DFT results

| formula | symmetry | method | Z factor at the valence band edge | Z$_{CBM}$ |
|---|---|---|---|---|
| BaCuScS$_3$ | Cmcm | GW (G₀W₀@r2SCAN) | 0.73 | 0.76 |
| Cu$_2$ZnSnS$_4$ | Pmn2$_1$ | GW (G₀W₀@r2SCAN) | 0.67 | 0.74 |